Calculations on Ir2Si (space group I4/mmm, No. 139) (on the lattice of Pt2Si) with PET-OMat-S (machine-learned potential) yield a lowest optical phonon at the zone centre (negative if imaginary) of 92.97 cm⁻¹.
Calculations on Pt (111)/hexagonal Co (0001), lattice match 3 with r2SCAN+rVV10 yield a work of separation of 4.58 J/m², a shortest distance across of 2.42 Å and a contact potential of 0.759 eV.
Calculations on a Cu vacancy defect in Cu2GeSTe3Zn (space group Cm, No. 8) (in the growth that favours it most) with r2SCAN+rVV10 with HSE06 band edges yield a formation energy with Fermi level in mid gap of 0.09 eV.
Calculations on Sn3SeS5 (space group P3m1) (+0.75% biaxial strain in the (0001) plane) with HSE06+D3(BJ) yield a calculated smallest direct gap of 2.160 eV, an energy relative to the unstrained cell of 1.268 meV/atom and a mean in-plane stress, positive in tension of 1.203 GPa.
With PET-OMat-S (machine-learned potential), we obtain for AlIn4P5 (space group I-4, No. 82) a lowest optical phonon at the zone centre (negative if imaginary) of 76.24 cm⁻¹, a mean lattice thermal conductivity at 300 K of 32.62 W/(m K), a lattice thermal conductivity across the c axis at 300 K of 33.24 W/(m K), a lattice thermal conductivity along the c axis at 300 K of 31.39 W/(m K) and a mean lattice thermal conductivity at 300 K with a single isotope of each element of 32.78 W/(m K).
With r2SCAN, we obtain for amorphous Ta70C30 (remark: a learned potential made the glass; this method failed its lab check) a total thermal conductivity (600 K) of 8.09 W/(m K).
With MACE-MPA-0 (machine-learned potential), we obtain for ScPdCdZn (space group F-43m) a lowest optical phonon at the zone centre (negative if imaginary) of 70.93 cm⁻¹.
Calculations on MnCo2Sn (space group Fm-3m) with LDA yield a density of states within about 0.4 eV of the Fermi level of 0.524 states/eV per atom, a spin polarisation near the Fermi level of 27.53 % and a largest spin moment on one atom of 3.029 μB. In experiments on MnCo2Sn (Fm-3m), the ordered moment is 3.6 μB (L2_1, for Mn).